First-principles data

We ran r2SCAN on Mg2FeH6 (Fm-3m) and found that its unit cell volume is 257.0 Å³ and its number of atoms in the cell is 36. When cubic WMo3 (Fm-3m, cubic) is calculated with MS2, the cell volume is 248.5 Å³ and the number of formula units Z is 4. When barium metal-I is calculated with PBE, the unit cell volume is 127.0 Å³, the number of atoms in the cell is 2 and the volume per atom is 63.49 Å³. We ran PET-OMat-S (machine-learned potential) on Co2RuAl (Fm-3m) and found that its unit cell volume is 199.3 Å³ and its number of formula units Z is 4. We ran r2SCAN+U on Ba2V(BO3)2 (C2/m) and found that its unit-cell volume is 280.7 Å³ and its number of atoms in the cell is 22. When Li4CaMg2Si2N6 (P-1) is calculated with HSEsol, the volume of the conventional unit cell (Z = 1) is 154.7 Å³ and the volume per atom is 10.31 Å³. We ran r2SCAN+rVV10 on rhombohedral CrSb3S8 (R-3m, rhombohedral) and found that its unit-cell volume (hexagonal axes) is 800.2 Å³ and its number of formula units Z is 3. We ran r2SCAN on Ba8SrCa3W4O24 (P-1) and found that its conventional cell volume is 603.2 Å³, its number of formula units Z is 1 and its volume per atom is 15.08 Å³. When orthorhombic potassium germanium trichloride (P212121, orthorhombic) is calculated with r2SCAN+rVV10, the cell volume is 555.8 Å³ and the number of atoms in the cell is 20. We ran r2SCAN on zinc-blende beryllia and found that its cell volume is 54.72 Å³ and its number of formula units Z is 4. We ran r2SCAN on trigonal TiSiC2 (P3m1, trigonal) and found that its unit cell volume (8 atoms) is 93.76 Å³. We ran HSE06 on orthorhombic Na2PdTe2 (Immm, orthorhombic) and found that its volume of the unit cell is 274.9 Å³, its number of atoms in the cell is 10 and its volume per atom is 27.49 Å³. When MgIn2S4 (P3m1) is calculated with r2SCAN, the unit cell volume is 340.1 Å³, the number of formula units Z is 2 and the volume per atom is 24.29 Å³. When monoclinic La2NiRhO6 (C2/m, monoclinic) is calculated with r2SCAN+U, the unit cell volume (Z = 2) is 244.6 Å³. We ran PBEsol on trigonal cobalt antimonate (P-31m, trigonal) and found that its cell volume V is 103.1 Å³ and its number of atoms in the cell is 9. We ran r2SCAN on orthorhombic SrCa5Zn6 (Cmmm, orthorhombic) and found that its unit-cell volume (Z = 2) is 603.2 Å³ and its volume per atom is 25.14 Å³.